{"formula": "Ho₆Ni₂Ga", "sg": "Immm, No. 71", "xc": "DFT-r2SCAN", "G-modulus [GPa]": 26.3, "Young's modulus (Y) [GPa]": 69.3, "Poisson's ratio": 0.32, "mass density [g/cm³]": 9.14, "hydrostatic bulk modulus [GPa]": 63.7, "universal anisotropic index": 0.19}
{"formula": "Rh4Zn", "sg": "I4/m", "xc": "DFT-r2SCAN", "absorptive part of the interband relative permittivity at 3 eV": 15, "absorptive part of the interband relative permittivity at 5 eV": 5.5}
{"formula": "C₁₀H₁₅Cl", "sg": "P-1, No. 2", "xc": "r2SCAN+rVV10", "24 component of the elastic stiffness tensor in Voigt notation [GPa]": 1.1, "25 component of the elastic stiffness tensor in Voigt notation [GPa]": -0.3, "26 component of the elastic stiffness tensor in Voigt notation [GPa]": -0.2, "34 component of the elastic stiffness tensor in Voigt notation [GPa]": -1.5, "35 component of the elastic stiffness tensor in Voigt notation [GPa]": 1.3, "36 component of the elastic stiffness tensor in Voigt notation [GPa]": -0.7}
{"formula": "Mg₁₈In₁₁", "sg": "Cm, No. 8", "xc": "DFT-r2SCAN", "E_f [eV/atom]": -0.08}